r2SCAN+U+rVV10 run on CsKMnCl4 (space group P21/m, no. 11) finished: nearest neighbours (Mn–Cl) = 2.33 Å, nearest neighbours (K–Cl) = 3.15 Å, nearest neighbours (Cs–Cl) = 3.36 Å
r2SCAN+rVV10 run on Bi(HSeO3)(SeO3) (space group Cmc21) finished: shear modulus = 7.5 GPa, Young's modulus = 19.0 GPa, Poisson ratio = 0.27, density = 4.69 g/cm³, hydrostatic bulk modulus = 11.6 GPa, universal anisotropy index = 14
r2SCAN with HSE06 band edges run on BaLa2ZnS5 (space group I4/mcm, no. 140), N replacing S, at fractional coordinates (0.15, 0.65, 0.36), position 16l finished: unpaired electrons (charge +2) = 1, unpaired electrons (charge +1) = 0.00, unpaired electrons (charge -1) = 0.00
PET-MAD-S 1.6 (machine-learned potential) run on AgCuZn2 (space group P63/mmc, no. 194) finished: shear modulus (Hill average) = 14.54 GPa, Young's modulus (Hill average) = 41.34 GPa, elastic constant C11 = 113.2 GPa, elastic constant C12 = 103.5 GPa, elastic constant C13 = 52.56 GPa, elastic constant C33 = 153.1 GPa
r2SCAN run on Zn2SnS4 (space group I-42m, no. 121) finished: field gradient Vzz (Zn) = 0.38 ×10²¹ V/m², field gradient's asymmetry (Zn) = 0.00, quadrupole coupling size (Zn) = 1.12 MHz, highest NQR line (Zn) = 0.337 MHz, field gradient Vzz (Sn) = -1.53 ×10²¹ V/m², field gradient's asymmetry (Sn) = 0.00
r2SCAN run on LiDySe2 (space group R-3m, no. 166) finished: electron mass (in the ab plane) = 0.41 m_e, electron mass (along c) = 0.54 m_e
r2SCAN+rVV10 with HSE06 band edges run on Ta2C (01-11) (P-3m1) deposited on CaF2 (110) (Fm-3m) (remark: this method failed a lab check: a barrier's change between two metals on one substrate) finished: electron barrier = 2.82 eV, hole barrier = 6.67 eV
r2SCAN+rVV10 run on RbLiI2Br6 (space group P1) finished: computed band gap = 0.00 eV
r2SCAN run on Zr4NbC5 (space group I4/mmm, no. 139), (101) slab, a half-occupied layer of C termination above Zr, C, Zr, C and Nb finished: outer atoms move out from slab middle (C) = -0.36 Å
r2SCAN run on GaSbO4 (space group P21/c, no. 14), temperature: 300 K finished: cubic forces at classical thermal displacements percent of harmonic = 12, four phonon percent of heat carrying phonons scattering = 5, tunnelling percent of conductivity = 2
rev-vdW-DF2 run on Hf4Si2AsPTe4 (space group I-42m, no. 121) finished: density of states within about 0.4 eV of the Fermi level = 0.243 states/eV per atom
r2SCAN+U shifted to the HSE06 gap run on MnPtTeO6 (space group P-31c, no. 163) finished: refractive index at long wavelengths = 2.24, electronic permittivity = 5.01, refractive index at 589 nm = 2.34, birefringence at long wavelengths = 0.211, birefringence at 589 nm = 0.241, Abbe number = 16